Calculated properties

r²SCAN gives Sr8In2Si [Immm] a principal EFG component Vzz at the In site of -9.16 ×10²¹ V/m², a magnitude of CQ(In) of 171 MHz and an In NQR frequency ν_NQR (highest line) of 28.2 MHz.